Formula & Symmetry & Theory & Nearest neighbours (Np–S) [Å] & Nearest neighbours (Li–S) [Å] & Nearest neighbours (La–S) [Å] \\
\hline
LiLa2NpS6 & P21/c & r²SCAN & 2.56 & 2.57 & 2.90 \\